DFT results

| crystal | symmetry | system | theory | remark | result |
|---|---|---|---|---|---|
| Ag2CdSiTe2Se2 | C2 | Si vacancy defect (Vac_Si) | HSE06 | further charges may be stable | E(+2/0) - E_VBM 0.55 eV; E_CBM - E(+2/0) 0.78 eV; E(0/-2) - E_VBM 1.12 eV; E_CBM - E(0/-2) 0.21 eV; E(-2/-3) - E_VBM 1.20 eV; E_CBM - E(-2/-3) 0.13 eV |
| tetradymite (Bi2Te2S) | R-3m | N on Te's site | r2SCAN+rVV10 with HSE06 band edges | - | E(0/-1) - E_VBM 0.00 eV; E_CBM - E(0/-1) 0.78 eV |
| amorphous Nb2O5 | - | Si on Nb's site, mean over sites | HSE06 | this method failed its lab check; a learned potential made the glass | E(0/-1) - E_VBM 1.09 eV; E_CBM - E(0/-1) 3.22 eV |
| β-Al2TiO5 | - | Ga incorporated on the Ti sublattice (Ga_Ti) | r2SCAN with HSE06 band edges | further charges may be stable | E(0/-1) - E_VBM 1.34 eV; E_CBM - E(0/-1) 3.42 eV |
| GaVO4 | Cmcm | Ga vacancy defect (Va_Ga) | r2SCAN with HSE06 band edges | further charges may be stable | E(-1/-2) - E_VBM 1.67 eV; E_CBM - E(-1/-2) 3.09 eV; E(-2/-3) - E_VBM 1.75 eV; E_CBM - E(-2/-3) 3.01 eV |
| skippenite (Bi2TeSe2) | - | N incorporated on the Se sublattice (N_Se) | HSE06 | - | E(+3/-1) - E_VBM 0.30 eV; E_CBM - E(+3/-1) 0.89 eV |
| 4H-SiC | P63mc | Ti on Si's site next to a vacancy of C | HSE06 | - | E(+2/+1) - E_VBM 0.87 eV; E_CBM - E(+2/+1) 2.27 eV; E(+1/0) - E_VBM 1.34 eV; E_CBM - E(+1/0) 1.80 eV; E(0/-1) - E_VBM 1.91 eV; E_CBM - E(0/-1) 1.23 eV |
| Cu2MgSiSeS3 | Cm | Se vacancy | DD-RSH-CAM | - | E(+2/0) - E_VBM 0.94 eV; E_CBM - E(+2/0) 2.43 eV; E(0/-1) - E_VBM 2.52 eV; E_CBM - E(0/-1) 0.85 eV; E(-1/-2) - E_VBM 3.06 eV; E_CBM - E(-1/-2) 0.31 eV |
| a-Zr–O (33.3 at.% Zr and 66.7 at.% O) | - | Fe at an interstitial site (Fe_i), ⟨…⟩ over sites | HSE06 | this method failed its lab check; a learned potential made the glass | E(+1/0) - E_VBM 4.51 eV; E_CBM - E(+1/0) 0.70 eV |
| BaIn2Se4 | Fddd | Fe incorporated on the In sublattice (Fe_In), Wyckoff site 32h, x = 0.09, y = 0.3, z = 0.25 | HSE06 | - | E(0/-1) - E_VBM 1.49 eV; E_CBM - E(0/-1) 1.19 eV |
| AlTaO4 | C2/m | native Ta interstitial (Ta_i) | DD-RSH-CAM | - | E(+2/+1) - E_VBM 5.17 eV; E_CBM - E(+2/+1) 2.30 eV; E(+1/0) - E_VBM 5.77 eV; E_CBM - E(+1/0) 1.70 eV; E(0/-1) - E_VBM 6.12 eV; E_CBM - E(0/-1) 1.34 eV |
| c-In2O3 | - | Al incorporated on the In sublattice (Al_In) | r2SCAN | - | E(+1/0) - E_VBM -0.19 eV |
| KTP-type RbTiO(PO4) | - | native Rb interstitial (Rb_i) | r2SCAN with HSE06 band edges | further charges may be stable | E(+1/0) - E_VBM 3.74 eV; E_CBM - E(+1/0) 1.04 eV |
| amorphous La2Si2O7 | - | Gd on La's site, mean over sites | HSE06 | this method failed its lab check; a learned potential made the glass; the carrier often lies away from the defect | E(0/-1) - E_VBM 5.19 eV; E_CBM - E(0/-1) 0.65 eV |
| SrGeO3 | P-1 | As incorporated on the Ge sublattice (As_Ge), 2i Wyckoff site with reduced coordinates (0.24, 0.2, 0.86) | r2SCAN with HSE06 band edges | - | E(+1/-1) - E_VBM 3.58 eV; E_CBM - E(+1/-1) 1.67 eV |
| ZnInGaO4 | R3m | Ge incorporated on the Zn sublattice (Ge_Zn) | HSE06 | further charges may be stable | E(+2/+1) - E_VBM 2.92 eV; E_CBM - E(+2/+1) 0.11 eV; E(+1/0) - E_VBM 3.00 eV; E_CBM - E(+1/0) 0.03 eV |